TiSn2S3Se3 [R3], -2% uniaxial strain along [11-20] | HSE06+D3 | volume 23.9 Å³ per atom
C9H6N6 [P-1] | r2SCAN+rVV10 | mean Bader charge (C) 0.78 e | mean Bader charge (H) 0.14 e | mean Bader charge (N) -1.31 e
BaPtV2O8 [C2/m, monoclinic] | r2SCAN + spin-orbit coupling | valence spin splitting 0.00 meV | valence spin splitting coefficient α 0.00 eV Å | conduction spin splitting 0.00 meV | conduction spin splitting coefficient α 0.00 eV Å
La2Y [Immm] | DFT-r2SCAN | electrons per atom (filled shells, La 5d) 2.5 | band centre from the Fermi level (filled shells, La 5d) -0.92 eV | electrons per atom (filled shells, La 4f) 0.1 | band centre from the Fermi level (filled shells, La 4f) -0.56 eV | electrons per atom (filled shells, Y 4d) 1.8 | band centre from the Fermi level (filled shells, Y 4d) -0.81 eV
SnO [Pbcm, orthorhombic], electrons in the conduction band | HSE06 + spin-orbit coupling | Seebeck coefficient at 600 K (doping 1e+18 per cm³) -603 μV/K | Seebeck coefficient at 600 K (doping 1e+19 per cm³) -406 μV/K | Seebeck coefficient at 600 K (doping 1e+20 per cm³) -220 μV/K | Seebeck coefficient at 600 K (doping 1e+21 per cm³) -77 μV/K
InAlAs2 [R3m, rhombohedral] | HSE06 + spin-orbit coupling | undoped Seebeck coefficient (a, 900 K) -403 μV/K | undoped Seebeck coefficient (c, 900 K) -662 μV/K
GaAl2P3 [Cc, monoclinic], at 300 K | DFT-r2SCAN | lattice thermal conductivity (a) 38 W/(m K) | lattice thermal conductivity (b) 35 W/(m K) | lattice thermal conductivity (c) 40 W/(m K)
La3Ru2In3 [C2/m] | DFT-r2SCAN (remark: metallic, and in good metals electrons carry most of the heat) | bulk over shear modulus 2.18 | longitudinal sound speed 3.75 km/s | transverse sound speed 2.00 km/s | mean sound speed 2.23 km/s | Debye temperature 225 K | minimum lattice thermal conductivity 0.49 W/(m K)